Simulation summary

Crystal & Symmetry & Case & Theory & Result \\
\hline
Pb$_{3}$Bi$_{2}$Te$_{6}$ & Cmcm & - & DFT (r2SCAN) & electronic permittivity 24.47 \\
ZrS$_{3}$ & Cmcm & As substitutional on S (As$_{S}$), Wyckoff position 8g (0.2, 0.91, 0.25) & hybrid DFT (HSE06) & transition level above valence band (0/-1) 1.23 eV; transition level below conduction band (0/-1) 0.60 eV \\
La2Ir3ZnGe4 & P-4m2 & - & DFT (r2SCAN) & interband ε2 (3 eV) 9.9; interband ε2 (5 eV) 9.5 \\
NiCu & P-6m2 & - & vdW-DF2 & density of states within about 0.2 eV of the Fermi level 1.032 states/eV per atom; mean Fermi velocity 2.976 10⁵ m/s; Drude plasma energy (mean over directions) 5.039 eV; Drude plasma energy (in the basal plane) 5.351 eV; Drude plasma energy (along c) 4.349 eV; resistivity times mean free path, ρλ (mean over directions) 7.289 10⁻¹⁶ Ω m² \\
Y$_{5}$RuAu$_{2}$ & Pbam & - & DFT (r2SCAN) & states at the Fermi level 0.72 per eV per atom \\
HfRhGa & P-62m & (10-10) surface plane, top layer HfRhGa, then Ga & DFT (r2SCAN) & work function 4.44 eV \\
Ta$_{2}$V$_{3}$W & R-3m & - & revTPSS & formation energy -0.14 eV/atom \\
KNaPdS2 & Cmc21 & (010) surface, 5.5 Å film & DFT-PBEsol & calculated band gap 0.96 eV \\
Cu$_{2}$Ga$_{2}$Se$_{3}$S & C2 & Si substitutional on Ga (Si$_{Ga}$) & r²SCAN with HSE06 band edges & transition level above valence band (+1/0) 1.52 eV; transition level below conduction band (+1/0) 0.01 eV \\
RbCoRhSe$_{3}$ & P2$_{1}$/m & - & DFT (r2SCAN) & electron mass (at 4° from [101]) 1.4 m_e; electron mass (along b) 7.0 m_e; electron mass (at 4° from [10−1]) 16 m_e \\
Rb$_{3}$RhO$_{3}$ & Cmcm & - & r²SCAN shifted to the HSE06 gap & refractive index at long wavelengths 1.84; electronic permittivity 3.37; refractive index at 589 nm 1.89; birefringence at long wavelengths 0.171; birefringence at 589 nm 0.192; onset of direct absorption at 1 per μm 2.76 eV \\
Bi$_{2}$Cu$_{2}$Al$_{2}$S$_{3}$Cl$_{8}$ & P6$_{3}$/m & - & r²SCAN + SOC & valence spin splitting 0.00 meV; valence spin splitting coefficient α 0.00 eV Å; conduction spin splitting 0.00 meV; conduction spin splitting coefficient α 0.00 eV Å \\
cubic ZnTe & - & interstitial H atom (H$_{i}$), at the defect's most favorable μ limit & r²SCAN+rVV10 with HSE06 band edges & formation energy with Fermi level at valence band top (charge +1) 1.29 eV; formation energy with Fermi level at valence band top (charge -1) 3.33 eV \\
Ag$_{6}$TaNbS$_{8}$ & P-4m2 & - & r²SCAN+rVV10 & nearest neighbours (Ta–S) 2.33 Å; nearest neighbours (Nb–S) 2.34 Å; nearest neighbours (Ag–S) 2.52 Å \\
Gd$_{3}$Au$_{3}$Sb$_{4}$ & I-43d & - & r²SCAN+rVV10 & bulk over shear modulus 1.97; longitudinal sound speed 3.75 km/s; transverse sound speed 2.07 km/s; mean sound speed 2.30 km/s; Debye temperature 237 K; minimum lattice thermal conductivity 0.52 W/(m K) \\
BaPbS2 & Pm & - & DD-PBE0+SOC & calculated smallest direct gap 1.504 eV \\
Ba$_{4}$AgInI$_{2}$ & P2/m & - & r²SCAN+rVV10 & states at Fermi level with spin-orbit coupling 0.54 per eV per atom \\
La$_{6}$SnAs$_{2}$Te$_{3}$ & C2/m & - & r²SCAN+rVV10 & band centre from the Fermi level (filled shells, Sn 5p) -1.28 eV; electrons per atom (filled shells, As 4s) 1.5; band centre from the Fermi level (filled shells, As 4s) -10.54 eV; electrons per atom (filled shells, As 4p) 3.8; band centre from the Fermi level (filled shells, As 4p) -2.55 eV; electrons per atom (filled shells, Te 5s) 1.6 \\
Th$_{3}$Bi$_{2}$N$_{2}$ & C2/m & (001) surface plane & DFT (r2SCAN) & work function 3.87 eV \\
Hf$_{4}$GaPN$_{2}$ & P-6m2 & - & DFT (r2SCAN) & reflectance (450 nm) 52 %; reflectance (550 nm) 52 %; reflectance (633 nm) 52 %; reflectance (650 nm) 53 % \\
TaRu3 & R-3m & (10-11) surface, ending in half a plane of Ru over 2 Ru and TaRu & DFT (r2SCAN) & surface energy 2.82 J/m2 \\
fluorite-type PtGa$_{2}$ & - & (100) surface plane, top layer a half-occupied layer of Pt, then 2 Ga & DFT (r2SCAN) & tensile surface stress averaged over directions 0.7 N/m \\
SrAu$_{2}$InSn & Imm2 & - & DFT-PBEsol & bulk modulus 66 GPa \\
Cu$_{10}$In$_{7}$ & C2/m & - & DFT (r2SCAN) & volume 16.1 Å³/atom \\